Calculated properties

ordered AlP₀.₈As₀.₂ [R3m]
functional: r2SCAN
remark: doubtful
c-axis κ_lat at room temperature: 32.37 W/mK